Calculations on ZnFeP2O7 [P-1] with r2SCAN+U yield a number of 3d electrons per zinc atom in filled states of 10, an occupied Zn 3d band center relative to the valence band maximum of -5.30 eV, a number of 3d electrons per iron atom in filled states of 6.2, an occupied Fe 3d band center relative to the valence band maximum of -3.14 eV, a number of 3p electrons per phosphorus atom in filled states of 0.9 and an occupied P 3p band center relative to the valence band maximum of -6.71 eV.

With DFT-r2SCAN, we obtain for Tl2YbP4O12 [#82] a number of 4f electrons per ytterbium atom in filled states of 13.9, an occupied Yb 4f band center relative to the valence band maximum of -0.06 eV, a number of 3p electrons per phosphorus atom in filled states of 0.8, an occupied P 3p band center relative to the valence band maximum of -9.40 eV, a number of 2p electrons per oxygen atom in filled states of 4.5 and an occupied O 2p band center relative to the valence band maximum of -7.71 eV.

Calculations on Mo3Mn8Ru [#156] with DFT-r2SCAN yield a number of 4d electrons per molybdenum atom in filled states of 5.4, a barycentre of the filled part of the Mo 4d band referenced to the Fermi energy of -2.34 eV, a number of 3d electrons per manganese atom in filled states of 5.7, a barycentre of the filled part of the Mn 3d band referenced to the Fermi energy of -2.80 eV, a number of 4d electrons per ruthenium atom in filled states of 7.4 and a barycentre of the filled part of the Ru 4d band referenced to the Fermi energy of -2.59 eV.

Calculations on Ni9AlSn2 [#123] with DFT-r2SCAN yield a number of 3d electrons per nickel atom in filled states of 8.9, a barycentre of the filled part of the Ni 3d band referenced to the Fermi energy of -1.87 eV, a number of 3p electrons per aluminum atom in filled states of 2.4, a barycentre of the filled part of the Al 3p band referenced to the Fermi energy of -4.27 eV, a number of 5s electrons per tin atom in filled states of 1.5 and a barycentre of the filled part of the Sn 5s band referenced to the Fermi energy of -8.49 eV.

With DFT-r2SCAN, we obtain for SrRh2InSi [P4/nmm] a number of 4d electrons per rhodium atom in filled states of 8.6, a barycentre of the filled part of the Rh 4d band referenced to the Fermi energy of -2.67 eV, a number of 5s electrons per indium atom in filled states of 1.2, a barycentre of the filled part of the In 5s band referenced to the Fermi energy of -6.04 eV, a number of 5p electrons per indium atom in filled states of 2.1 and a barycentre of the filled part of the In 5p band referenced to the Fermi energy of -3.26 eV.

Calculations on RhPtZnAl [P4mm] with DFT-r2SCAN yield a number of 4d electrons per rhodium atom in filled states of 8.6, a barycentre of the filled part of the Rh 4d band referenced to the Fermi energy of -2.98 eV, a number of 5d electrons per platinum atom in filled states of 9.2, a barycentre of the filled part of the Pt 5d band referenced to the Fermi energy of -4.13 eV, a number of 3d electrons per zinc atom in filled states of 10 and a barycentre of the filled part of the Zn 3d band referenced to the Fermi energy of -7.61 eV.

Calculations on KHC4O4F2 [#57] with r2SCAN+rVV10 yield a number of 3p electrons per potassium atom in filled states of 6.0, an occupied K 3p band center relative to the valence band maximum of -10.55 eV, a number of 1s electrons per hydrogen atom in filled states of 0.4, an occupied H 1s band center relative to the valence band maximum of -8.27 eV, a number of 2p electrons per carbon atom in filled states of 2.1 and an occupied C 2p band center relative to the valence band maximum of -5.71 eV.

Calculations on LaCoH6 [#166] with DFT-r2SCAN yield a number of 5d electrons per lanthanum atom in filled states of 1.8, an occupied La 5d band center relative to the valence band maximum of -2.73 eV, a number of 4f electrons per lanthanum atom in filled states of 0.2, an occupied La 4f band center relative to the valence band maximum of -1.41 eV, a number of 3d electrons per cobalt atom in filled states of 7.9 and an occupied Co 3d band center relative to the valence band maximum of -0.81 eV.

With DFT-r2SCAN, we obtain for Sc2Rh5AuB2 [#127] a number of 2p electrons per boron atom in filled states of 2.5 and a barycentre of the filled part of the B 2p band referenced to the Fermi energy of -4.31 eV.

With r2SCAN+U, we obtain for FeTiIrO6 [P-31c] a number of 3d electrons per iron atom in filled states of 5.6, a barycentre of the filled part of the Fe 3d band referenced to the Fermi energy of -6.91 eV, a number of 3d electrons per titanium atom in filled states of 1.9, a barycentre of the filled part of the Ti 3d band referenced to the Fermi energy of -4.64 eV, a number of 5d electrons per iridium atom in filled states of 6.4 and a barycentre of the filled part of the Ir 5d band referenced to the Fermi energy of -4.64 eV.

With DFT-r2SCAN, we obtain for Zr3Al [#223] a number of 4d electrons per zirconium atom in filled states of 3.1, a barycentre of the filled part of the Zr 4d band referenced to the Fermi energy of -1.43 eV, a number of 3p electrons per aluminum atom in filled states of 2.5 and a barycentre of the filled part of the Al 3p band referenced to the Fermi energy of -2.14 eV.

Calculations on Hf2Zn [#139] with DFT-r2SCAN yield a number of 5d electrons per hafnium atom in filled states of 3.2, a barycentre of the filled part of the Hf 5d band referenced to the Fermi energy of -1.83 eV, a number of 3d electrons per zinc atom in filled states of 9.9 and a barycentre of the filled part of the Zn 3d band referenced to the Fermi energy of -7.42 eV.

With DFT-r2SCAN, we obtain for Sc3Ru [#63] a number of 3d electrons per scandium atom in filled states of 1.8, a barycentre of the filled part of the Sc 3d band referenced to the Fermi energy of -1.61 eV, a number of 4d electrons per ruthenium atom in filled states of 7.6 and a barycentre of the filled part of the Ru 4d band referenced to the Fermi energy of -2.38 eV.

With DFT-r2SCAN, we obtain for Y3Hf3Rh9Si2 [#189] a number of 4d electrons per yttrium atom in filled states of 2.0, a barycentre of the filled part of the Y 4d band referenced to the Fermi energy of -2.72 eV, a number of 5d electrons per hafnium atom in filled states of 2.8, a barycentre of the filled part of the Hf 5d band referenced to the Fermi energy of -2.91 eV, a number of 4d electrons per rhodium atom in filled states of 8.4 and a barycentre of the filled part of the Rh 4d band referenced to the Fermi energy of -2.94 eV.

With DFT-r2SCAN, we obtain for TlBaScF6 [#149] a number of 6s electrons per thallium atom in filled states of 1.9, an occupied Tl 6s band center relative to the valence band maximum of -1.82 eV, a number of 6p electrons per thallium atom in filled states of 0.4, an occupied Tl 6p band center relative to the valence band maximum of -2.92 eV, a number of 5p electrons per barium atom in filled states of 5.9 and an occupied Ba 5p band center relative to the valence band maximum of -10.09 eV.

Calculations on LaPdGe3 [#107] with DFT-r2SCAN yield a number of 5d electrons per lanthanum atom in filled states of 2.0, a barycentre of the filled part of the La 5d band referenced to the Fermi energy of -3.21 eV, a number of 4f electrons per lanthanum atom in filled states of 0.2, a barycentre of the filled part of the La 4f band referenced to the Fermi energy of -1.64 eV, a number of 4d electrons per palladium atom in filled states of 9.2 and a barycentre of the filled part of the Pd 4d band referenced to the Fermi energy of -4.12 eV.